Computed values

Task: estimate the r²SCAN+rVV10 result for Zr3N4 (100) on ZnO (10-10).
Answer: ideal work of separation (W_sep) 2.31 J m-2, shortest interatomic distance across the interface 2.00 angstrom and dipole-induced potential shift at the interface -0.667 eV

Q: What does r2SCAN meta-GGA give for La2MgAg3Al4 [P-4m2]?
A: The plasma frequency is 4.39 eV, the rms Fermi velocity ⟨v_F²⟩^(1/2) is 5.65 ×10⁵ m/s, the ρ·λ is 15.2 ×10⁻¹⁶ Ω m², the minimum plasma energy ħω_p is 3.59 eV, the ωp,max is 4.74 eV and the ρλ along the most favorable axis is 13.2 ×10⁻¹⁶ Ω m².

Q: What does r²SCAN+U give for La2Cu2O5 [C2/m]?
A: The calculated direct band gap is 1.73 eV.

Task: estimate the HSE06 hybrid DFT result for a random alloy of Si1.5Ge0.5ON2 [Cmc21].
Answer: bandgap calculated with spin–orbit coupling (SOC) 5.90 eV and calculated bandgap bowing coefficient b 1.04 eV

Q: What does DFT (PBEsol) give for SrPdGa3 [Cmcm]?
A: The incompressibility is 76 GPa.

Task: estimate the HSE06 hybrid DFT result for SnGe6Si [P3m1].
Answer: calculated energy gap 0.0 eV

Q: What does r²SCAN + spin-orbit coupling give for BaAgBiTe3 [P21/m] (remark: The undoped crystal's own electrons and holes change the coefficient by 10 μV/K or more up to 10¹⁸ per cm³ at 300 K, up to 10¹⁹ at 600 K and up to 10²⁰ at 900 K, and the second set's often at heavier doping and lower temperature too. Those values, of which some even have their sign reversed, hang on the gap, and on giving electrons and holes the same relaxation time. r2SCAN usually makes a gap too narrow. HSE06 gives these bands a gap of 0.54 eV)?
A: The intrinsic thermopower at 300 K is -292 uV/K, the intrinsic thermopower at 600 K is -162 uV/K and the intrinsic thermopower at 900 K is -117 uV/K.

Task: estimate the r2SCAN meta-GGA result for TiZnGaAl [Pmmm].
Answer: optical dielectric constant (real part, 633 nm) 10 and imaginary part of the relative permittivity at 633 nm 21

Task: estimate the r²SCAN+rVV10 result for La6AgTe8 [R-3].
Answer: electric field gradient (EFG) Vzz at silver nuclei 0.02 ×10²¹ V/m², electric field gradient (EFG) Vzz at lanthanum nuclei -3.91 ×10²¹ V/m², quadrupole asymmetry parameter for lanthanum 0.54, modulus of the lanthanum nuclear quadrupole coupling e²Qq/h 19.5 MHz and highest La NQR frequency 4.05 MHz

Task: estimate the r²SCAN+rVV10 and r²SCAN result for CuH10C10P2O2I [C2].
Answer: position of the strongest Raman peak 52 cm^-1, Raman peak area percent (strongest line) 11, Raman efficiency dS/dΩ of the most intense line 270 ×10⁻⁹ per cm per sr, summed Raman efficiency ΣS_i (all peaks) 2500 ×10⁻⁹ per cm per sr and average electronic dielectric constant 3.52

Task: estimate the HSE06 + spin-orbit coupling result for the In0.5Ga0.5P/Al0.125Ga0.875P heterojunction, (001) orientation, at the in-plane lattice constant of GaP0.875Sb0.125.
Answer: CBO (Al0.125Ga0.875P − In0.5Ga0.5P) -0.122 eV, VBO (In0.5Ga0.5P − Al0.125Ga0.875P) 0.138 eV, calculated band gap of In0.5Ga0.5P 2.010 eV and calculated band gap of Al0.125Ga0.875P 2.026 eV

Q: What does r2SCAN meta-GGA give for Sn [I41/amd]?
A: The electric field gradient (EFG) Vzz at tin nuclei is 10.4 ×10²¹ V/m² and the quadrupole asymmetry parameter for tin is 0.10.